{"compound": "strontium chromium platinum arsenide Sr2CrPt3As4", "space_group": "P-4m2", "method": "DFT (r2SCAN)", "net magnetic moment μ [μB per atom]": 0.0}
{"compound": "potassium strontium terbium bromide KSrTbBr6", "space_group": "P-31c", "method": "r²SCAN+rVV10", "remark": "4f levels left out", "calculated direct band gap [eV]": 4.98}
{"compound": "intermetallic AgAuAl", "space_group": "Cmcm", "method": "DFT (r2SCAN)", "electronic density of states at the Fermi level N(EF) [per eV per atom]": 0.23}
{"compound": "MgHfO3", "space_group": "Pnma", "method": "hybrid DFT (HSE06)", "calculated energy gap [eV]": 6.1}
{"compound": "intermetallic La2ZrPt4Ga3", "space_group": "P-4m2", "method": "DFT (r2SCAN)", "occupation n_5d per Pt atom": 8.9, "centroid of the occupied Pt 5d PDOS (EF = 0) [eV]": -3.78, "occupation n_4s per Ga atom": 1.2, "centroid of the occupied Ga 4s PDOS (EF = 0) [eV]": -6.98, "occupation n_4p per Ga atom": 2.2, "centroid of the occupied Ga 4p PDOS (EF = 0) [eV]": -3.14}
{"compound": "potassium thorium sulfide K2Th2S5", "space_group": "Cmce", "method": "r²SCAN+rVV10", "mh* (∥ b) [m₀]": 0.72, "hole eff. mass (c direction) [m₀]": 0.73}
{"compound": "SrAg2SnS4", "space_group": "I222", "system": "electrons", "method": "HSE06 + SOC", "(S²σ/τ)_max at T = 300 K [×10¹⁰ W/(m K² s)]": 2.3, "(S²σ/τ)_max at T = 600 K [×10¹⁰ W/(m K² s)]": 6.3, "(S²σ/τ)_max at T = 900 K [×10¹⁰ W/(m K² s)]": 11}
{"compound": "fresnoite-type Cs2V3O8", "method": "r²SCAN+U", "avg. Bader charge (Cs) [e]": 0.90, "avg. Bader charge (V) [e]": 2.23, "avg. Bader charge (O) [e]": -1.06}
{"compound": "intermetallic CaPd8", "space_group": "I4/mmm", "method": "DFT (r2SCAN)", "elastic constant C11 [GPa]": 221, "elastic constant C12 [GPa]": 84.7, "elastic constant C13 [GPa]": 129, "elastic constant C33 [GPa]": 181, "elastic constant C44 [GPa]": 70.5, "elastic constant C66 [GPa]": 23.4}
{"compound": "Er2SiO5", "space_group": "P21/c", "method": "hybrid DFT (HSE06)", "remark": "4f levels left out", "calculated direct band gap [eV]": 6.73}
{"compound": "potassium rhodium selenide KRh2Se4", "space_group": "P2/m", "method": "r²SCAN+rVV10", "CIE 1976 lightness": 67, "a* coordinate in CIELAB color space": -2, "CIELAB yellow-blue coordinate b*": -3, "C* value in CIELAB color space": 4}
{"compound": "K2Sc2NpS6", "space_group": "C2/m", "method": "r²SCAN+rVV10", "remark": "without LO-TO splitting", "ω_max(Γ) [1/cm]": 322}